At the optPBE-vdW level, Mg2NiPd in Fm-3m (remark: without LO-TO splitting) shows an ω_max(Γ) of 293 cm^-1.

At the r²SCAN+DMFT at 600 K with a fixed double counting level, Ti3Mn2C in R32 (double counting: fixed, bands: r2scan, kelvin: 600) shows a percentage of magnetic-ion-derived states at the poorer edge of the DMFT gap E_g, reported as 0 if E_g is zero or set by a wide band of 0.00 %.

According to r²SCAN with HSE06 band edges, lanthanum on the strontium site (La_Sr) in BaSr2MgSi2O8 in P-3m1 (in the growth that favours it most) (remark: further charges may be stable) has a formation energy E_f of the defect with charge +1 for a Fermi level at the top of the valence band of -3.93 eV.

According to HSE06 hybrid DFT, NaLiThS3 in P21/m has a computed direct band gap of 3.28 eV, a computed E_g^SOC of 3.27 eV and a computed spin-orbit-corrected direct band-gap energy of 3.27 eV.

At the r²SCAN with HSE06 band edges level, aluminum on the titanium site (Al_Ti) in Sr4Zr3TiO12 in P-1 (remark: further charges may be stable) shows an emission FWHM at 300 K for electron capture in charge state 0 of 0.70 eV.

At the r2SCAN meta-GGA level, Sc3PdAl3Ge2 in P-62m shows a modulus of rigidity of 70.5 GPa, a Young's modulus E of 174 GPa, a Poisson coefficient of 0.23, a density ρ of 4.94 g/cm3, an incompressibility K of 109 GPa and a universal anisotropy index A^U of 0.27.

At the r2SCAN meta-GGA level, CoPt5Bi in P4/mmm shows a cobalt 3d occupation number per atom of 7.5, an occupied Co 3d band center relative to the Fermi level of -2.96 eV, a platinum 5d occupation number per atom of 9.0, an occupied Pt 5d band center relative to the Fermi level of -3.36 eV, a bismuth 6s occupation number per atom of 1.8 and an occupied Bi 6s band center relative to the Fermi level of -11.47 eV.

According to r2SCAN meta-GGA, LiGdO2 in Pnma has a √⟨u_a²⟩ of Li at 298 K of 0.108 angstrom, a b-axis RMS displacement of Li at 298 K of 0.152 angstrom, a u_rms of Li along c at 298 K of 0.095 angstrom, a √⟨u_a²⟩ of Gd at 298 K of 0.069 angstrom, a b-axis RMS displacement of Gd at 298 K of 0.063 angstrom and a u_rms of Gd along c at 298 K of 0.078 angstrom.

At the r2SCAN meta-GGA level, BaRu2C2 in Fddd shows an ω_p of 2.57 eV, a √⟨v_F²⟩ of 4.10 ×10⁵ m/s, a ρ_0λ product of 31.7 ×10⁻¹⁶ Ω m², a lowest plasma frequency ω_p of 1.75 eV, a maximum plasma energy ħω_p of 3.20 eV and a resistivity–mean free path product along the best axis of 20.1 ×10⁻¹⁶ Ω m².

At the r2SCAN meta-GGA level, YMg2Zn10 in Fmmm shows a distance between nearest zinc atoms of 2.56 angstrom, a shortest Mg–Zn bond length of 2.67 angstrom and a shortest Y–Zn bond length of 3.14 angstrom.

According to r²SCAN shifted to the HSE06 gap with spin–orbit coupling, CsTlSe4 in Cm has a computed absorption edge offset above E_g of 0.03 eV, a direct-transition absorption onset at α = 10 × 10⁴ cm⁻¹ of 0.43 eV and a limiting efficiency of a 0.5-micrometre-thick solar cell based on the direct absorption spectrum of 4.6 %.

At the r2SCAN meta-GGA level, YbAu2In4 in P21/m shows an unscreened Drude plasma frequency ħω_p of 4.29 eV, a minimum Drude plasma frequency over polarization directions of 3.43 eV, a position of the lowest plasmon resonance of 11.99 eV, a plasmonic quality factor −ε_1/ε_2 at 633 nm of 0.25, a solar energy absorption of an opaque layer of 34 % and a luminous transmittance of a 10 nm thick film of 15 %.

At the r²SCAN with HSE06 band edges level, a lanthanum-site vacancy (V_La) in La3YO6 in R-3 shows a charge-state transition level (2-/3-) referenced to the VBM of 1.73 eV and a charge-state transition level (2-/3-) under the CBM of 3.65 eV.

According to r²SCAN with spin–orbit coupling, KMgBi in P4/nmm (remark: The undoped crystal's own electrons and holes change the coefficient by 10 μV/K or more up to 10¹⁸ per cm³ at 600 K and up to 10¹⁹ at 900 K, and the second set's often at heavier doping and lower temperature too. Those values, of which some even have their sign reversed, hang on the gap, and on giving electrons and holes the same relaxation time. r2SCAN usually makes a gap too narrow. HSE06 gives these bands a gap of 0.46 eV) has an intrinsic Seebeck coefficient at 300 K of -449 μV K⁻¹, an intrinsic Seebeck coefficient at 600 K of -241 μV K⁻¹ and an intrinsic Seebeck coefficient at 900 K of -180 μV K⁻¹.

According to HSE06 hybrid DFT, a neutral gallium-site vacancy (V_Ga) (6-fold site) in In3Ga3S8 in Imm2 (28-atom cell, from the pure elements) (remark: doubtful: it includes the strain energy of another functional's geometry) has a ΔE_f of -0.74 eV.

At the EAM (force field) level, FeNi7 in P-6m2 shows a bulk modulus K of 151 GPa.